Simulation summary

Compound  Functional  Result
ZrS2(0001)/GeS(100) interface  r²SCAN+rVV10 with HSE06 band edges  hole barrier from ZrS2 into GeS -1.31 eV; electron barrier from GeS into ZrS2 -1.33 eV
HgI2(001)/hexagonal BN(0001) interface  r²SCAN+rVV10 with HSE06 band edges  hole barrier from HgI2 into BN 0.493 eV; electron barrier from BN into HgI2 -3.26 eV
CsPbCl3(110)/CuGaS2(101) interface  r²SCAN+rVV10 with HSE06 band edges  hole barrier from CsPbCl3 into CuGaS2 -0.280 eV; electron barrier from CuGaS2 into CsPbCl3 -0.912 eV
InAs(100)/cubic PbTiO3(100) interface  r²SCAN+rVV10 with HSE06 band edges  hole barrier from InAs into PbTiO3 2.24 eV; electron barrier from PbTiO3 into InAs -0.17 eV